Computed values

Compound & Space group & Case & Functional & Magnetic moment [μB per atom] \\
\hline
CrLi2Br4 & C2/m & (010) in-plane biaxial strain of -0.8% & r²SCAN & 0.00 \\